DFT results

| crystal | space group | case | functional | result |
|---|---|---|---|---|
| ZrNb(PO$_{4}$)$_{3}$ | R3c | for T = 300 K | r2SCAN | ρc_v 1.81 MJ/(m³ K) |
| LaTa3O9 | Pnma | at 600 K | r2SCAN | ρc_v 3.13 MJ/(m³ K) |
| Mg2WO5 | Cmcm | at 300 K | r2SCAN | ρc_v 2.55 MJ/(m³ K); cubic anharmonicity of the forces at classical thermal amplitudes as a percentage of the harmonic term 15 |
| GaAsO4 | C2221 | at 600 K | r2SCAN | ρc_v 2.50 MJ/(m³ K) |
| UB$_{2}$O$_{6}$ (uranyl metaborate) | C2/c | for T = 300 K | r2SCAN+rVV10 | ρc_v 2.06 MJ/(m³ K) |